Within r2SCAN+rVV10, non-crystalline Te₅₀As₂₆Se₂₄ (remark: a learned potential made the glass) is found to have a mass density (ρ) of 5.19 g/cm^3.
Within DFT (r2SCAN), orthorhombic SrNiAuZn₂ (#63) is found to have a calculated density of 8.137 g/cm^3, an average nearest-neighbour interatomic distance of 2.613 Å, an a-axis length of 6.127 Å, a b lattice parameter of 10.52 Å, a lattice constant c of 6.003 Å and an average distance from Au to its 5 nearest neighbors of 2.636 Å.
orthorhombic Sm₇VO₄Se₈ (#55) was studied in DFT (r2SCAN), where its calculated density equals 6.77 g/cm^3.
Within r2SCAN+rVV10, tetragonal Au₂SnO₄ (#119) is found to have a calculated density of 8.24 g/cm^3, an energy relative to the most stable decomposition products of 261 meV/atom and an atomization energy per atom of 3.87 eV per atom.
trigonal Sc₁₇Zr₁₈Mo (#149) was studied in DFT (PBEsol), where its calculated density equals 5.13 g/cm^3, its energy relative to the most stable decomposition products equals 52 meV/atom and its DOS at E_F equals 1.30 per eV per atom.
Within DFT (r2SCAN), SrLa7GaAl7O24 (R3) is found to have a calculated density of 6.42 g/cm^3, an energy relative to the most stable decomposition products of 21 meV/atom, an atomization energy per atom of 6.57 eV per atom and a DOS at E_F of 0.40 per eV per atom.
tetragonal NiMnN₂ (#122) was studied in DFT (PBEsol), where its calculated density equals 6.19 g/cm^3, its energy relative to the most stable decomposition products equals 38 meV/atom and its DOS at E_F equals 0.72 per eV per atom.
Experiment gives Mn3Al10 (P63/mmc) a density of 3.708 g/cm³ (X-ray). phi-Mn₃Al₁₀ was studied in DFT (r2SCAN), where its calculated density equals 3.75 g/cm^3, its energy relative to the most stable decomposition products equals -12 meV/atom, its atomization energy per atom equals 3.72 eV per atom and its DOS at E_F equals 0.33 per eV per atom.
trigonal Zr₃WS₈ (#149) was studied in r2SCAN+rVV10, where its calculated density equals 4.48 g/cm^3, its energy relative to the most stable decomposition products equals 6 meV/atom and its atomization energy per atom equals 5.82 eV per atom.
Within DFT (r2SCAN), orthorhombic ordered Mg₀.₅Cd₀.₅Se (#33) is found to have a calculated density of 4.44 g/cm^3, an energy relative to the most stable decomposition products of 2 meV/atom and an atomization energy per atom of 3.08 eV per atom.
trigonal SrCuSb₂O₅ (#147) was studied in DFT (r2SCAN), where its calculated density equals 5.67 g/cm^3, its energy relative to the most stable decomposition products equals 75 meV/atom, its atomization energy per atom equals 4.53 eV per atom and its DOS at E_F equals 0.03 per eV per atom.
monoclinic CdBeSe₂ (#8) was studied in DFT (r2SCAN), where its calculated density equals 5.187 g/cm^3, its average nearest-neighbour interatomic distance equals 2.344 Å, its a-axis length equals 13.08 Å, its b lattice parameter equals 3.918 Å, its lattice constant c equals 7.063 Å and its conventional unit cell angle β equals 98.61 °.
non-crystalline HfO₂-Ta₂O₅-Y₂O₃ (21.9 mol% Ta₂O₅ and 7.1 mol% Y₂O₃, balance HfO₂) was studied in r2SCAN+rVV10 (remark: a learned potential made the glass), where its mass density (ρ) equals 8.618 g/cm^3, its Young modulus equals 138.352 GPa, its mean number of nearest neighbours around a cation equals 6.309, its average distance between bonded atoms equals 2.092 Å and its formation energy per atom equals -3.499 eV per atom.
Mg3O2Se (P4/mmm) was studied in r2SCAN+rVV10, where its calculated density equals 3.78 g/cm^3, its energy relative to the most stable decomposition products equals 59 meV/atom and its atomization energy per atom equals 4.76 eV per atom.
tetragonal Sc₅Te (#123) was studied in DFT (r2SCAN), where its calculated density equals 4.05 g/cm^3.
Within r2SCAN+U, rhombohedral MgNiFeRuO₆ (#146) is found to have a calculated density of 5.47 g/cm^3.
tetragonal DyB₂C₂ (#127) was studied in DFT (PBEsol), where its calculated density equals 6.97 g/cm^3, its energy relative to the most stable decomposition products equals -23 meV/atom and its DOS at E_F equals 0.17 per eV per atom.
amorphous Si22Ge15Se39Te24 was studied in r2SCAN+rVV10 (remark: a learned potential made the glass), where its mass density (ρ) equals 4.015 g/cm^3, its Young modulus equals 15.8 GPa, its average coordination number equals 2.72, its average distance between bonded atoms equals 2.430 Å and its formation energy per atom equals -0.187 eV per atom.
Within DFT (r2SCAN), monoclinic CsMoBr₄ (#10) is found to have a calculated density of 4.21 g/cm^3, an energy relative to the most stable decomposition products of 22 meV/atom and an atomization energy per atom of 3.19 eV per atom.
Within DFT (r2SCAN), rhombohedral CaHgO₂ (#166) is found to have a calculated density of 6.56 g/cm^3, an energy relative to the most stable decomposition products of -110 meV/atom and an atomization energy per atom of 3.98 eV per atom.
Within DFT (r2SCAN), orthorhombic BaLa₄Au₄ (#71) is found to have a calculated density of 8.66 g/cm^3, an energy relative to the most stable decomposition products of 46 meV/atom, an atomization energy per atom of 4.25 eV per atom and a DOS at E_F of 0.85 per eV per atom.
Within r2SCAN+rVV10, monoclinic BaCu₂SiTe₄ (#9) is found to have a calculated density of 5.61 g/cm^3, an energy relative to the most stable decomposition products of 31 meV/atom and an atomization energy per atom of 3.76 eV per atom.
trigonal CrSn₃P₄ (#147) was studied in r2SCAN+rVV10, where its calculated density equals 5.18 g/cm^3, its energy relative to the most stable decomposition products equals 89 meV/atom, its atomization energy per atom equals 3.66 eV per atom and its DOS at E_F equals 0.32 per eV per atom.
tetragonal Zr₆VCrMn₈ (#139) was studied in DFT (PBEsol) (remark: doubtful), where its calculated density equals 7.820 g/cm^3, its average nearest-neighbour interatomic distance equals 2.621 Å, its a-axis length equals 4.322 Å, its lattice constant c equals 24.78 Å and its mean first-shell distance ⟨R⟩ for the Zr site equals 2.825 Å.